monoclinic CrP4 (space group No. 9) | r2SCAN | 46 component of the elastic stiffness tensor in Voigt notation: 3.8 GPa
hexagonal Sc3Ni2Cu3 (space group No. 189) | r2SCAN | 11 component of the elastic stiffness tensor in Voigt notation: 152 GPa | 12 component of the elastic stiffness tensor in Voigt notation: 84.7 GPa | 13 component of the elastic stiffness tensor in Voigt notation: 95.8 GPa | 33 component of the elastic stiffness tensor in Voigt notation: 119 GPa | 44 component of the elastic stiffness tensor in Voigt notation: 47.8 GPa
Ba3Al2Sn2 (space group Immm) | r2SCAN | 44 component of the elastic stiffness tensor in Voigt notation: 18.2 GPa | 55 component of the elastic stiffness tensor in Voigt notation: 15.8 GPa | 66 component of the elastic stiffness tensor in Voigt notation: 29.5 GPa
CaLaMgNbO6 (space group Cm) | r2SCAN | 46 component of the elastic stiffness tensor in Voigt notation: -0.7 GPa
orthorhombic Sr5Ti4MoO15 (space group No. 65) | r2SCAN+U | 44 component of the elastic stiffness tensor in Voigt notation: 107 GPa | 55 component of the elastic stiffness tensor in Voigt notation: 110 GPa | 66 component of the elastic stiffness tensor in Voigt notation: 118 GPa
monoclinic BaFe2Se3 (space group No. 6) | r2SCAN+rVV10 | 44 component of the elastic stiffness tensor in Voigt notation: 22.4 GPa | 55 component of the elastic stiffness tensor in Voigt notation: 9.6 GPa | 66 component of the elastic stiffness tensor in Voigt notation: 21.4 GPa | 15 component of the elastic stiffness tensor in Voigt notation: 2.9 GPa | 25 component of the elastic stiffness tensor in Voigt notation: 0.9 GPa | 35 component of the elastic stiffness tensor in Voigt notation: -2.4 GPa
hexagonal Sc4InC2S (space group No. 187) | r2SCAN | 11 component of the elastic stiffness tensor in Voigt notation: 222 GPa | 12 component of the elastic stiffness tensor in Voigt notation: 61.5 GPa | 13 component of the elastic stiffness tensor in Voigt notation: 40.4 GPa | 33 component of the elastic stiffness tensor in Voigt notation: 219 GPa | 44 component of the elastic stiffness tensor in Voigt notation: 57.5 GPa
La5AuTe4 (space group I4/m) | r2SCAN+rVV10 | 16 component of the elastic stiffness tensor in Voigt notation: 17.0 GPa